Computed values

Task: estimate the r²SCAN result for LiAuGa in P-62m.
Answer: bulk modulus B 71 GPa